FeIr₄Mg₃ (space group No. 123) by r2SCAN+rVV10 → volume of the unit cell 113.3 Å³, number of formula units Z 1, volume per atom 14.16 Å³
Ga₂AlBN₄ (space group No. 8) by PBEsol → volume of the unit cell 155.1 Å³, number of formula units Z 2
ZrTa (space group P4/nmm) by vdW-DF-cx → volume of the unit cell 79.88 Å³, number of formula units Z 2
Sn₂Ge₅Si (space group No. 42) by SevenNet-l3i5+D3(BJ) (machine-learned potential) → volume of the unit cell 798.5 Å³, number of formula units Z 4, volume per atom 24.95 Å³
Cs₂AgCuF₆ (space group No. 136) by r2SCAN → volume of the unit cell (20 atoms) 332.0 Å³, volume per atom 16.60 Å³
KCo2Se2 (space group I4/mmm) by r2SCAN → volume of the unit cell 208.3 Å³, number of atoms in the cell 10
L12 AgPt3 (space group Pm-3m) by PET-OMat-S (machine-learned potential) → volume of the unit cell (Z = 1) 63.92 Å³, volume per atom 15.98 Å³
RuPb (space group Pm-3m) by r2SCAN → volume of the unit cell 36.27 Å³, number of formula units Z 1